DFT results

- PuRu<sub>3</sub>B<sub>2</sub> (space group P6/mmm, hexagonal): r2SCAN meta-GGA imaginary part of the interband dielectric function at 3 eV 14, imaginary part of the interband dielectric function at 5 eV 9.4